HfTi2N3 (P21/m) by r²SCAN => volume of the unit cell (12 atoms) 123.1 Å³
RbTl2(IO3)2I (Cm) by r²SCAN => unit cell volume 557.5 Å³, number of formula units Z 2
LiCu3Tc2O6 (C2/m) by r²SCAN => cell volume 273.8 Å³, number of atoms in the cell 24
CaAg (R-3m) by LDA => unit cell volume (hexagonal axes) 136.6 Å³, number of atoms in the cell 6, volume per atom 22.77 Å³
ordered CuAl0.5Ga0.5O2 (P-6m2) by r2SCAN+D3(BJ)-ATM => unit cell volume (16 atoms) 165.1 Å³
KLiTlSb (R3m) by HSE06 => unit cell volume (hexagonal axes, Z = 3) 395.3 Å³, volume per atom 32.94 Å³
PdIrGe (P63mc) by vdW-DF3-opt1 => conventional cell volume (6 atoms) 90.07 Å³, volume per atom 15.01 Å³
Sc4Ga3N7 (C2/m) by r²SCAN => unit cell volume (28 atoms) 296.3 Å³
Cu6Si2O7 (P2/c) by SevenNet-0 (machine-learned potential) => unit cell volume 355.4 Å³, number of atoms in the cell 30, volume per atom 11.85 Å³
SnGeC4 (P-3m1) by MS1 => unit cell volume 127.2 Å³, number of formula units Z 2
SnPt2O6 (C2/m) by LDA => unit cell volume 208.7 Å³, number of formula units Z 2
ordered Mg0.5Hg0.25Zn0.25Se0.75S0.25 (Cm) by PBEsol => cell volume V (16 atoms) 397.7 Å³
Hf4Ga3Si5 (Cm) by PET-OMat-S (machine-learned potential) => cell volume V (24 atoms) 408.1 Å³
CdHg3Zn3Te7 (R3m) by r²SCAN => unit cell volume (hexagonal axes) 1362 Å³, number of formula units Z 3
V3B4 (Immm) by LDA => cell volume (Z = 2) 115.1 Å³, volume per atom 8.219 Å³
Ba2TiNbO6 (P4/mmm) by PBE => unit cell volume 135.9 Å³, number of atoms in the cell 10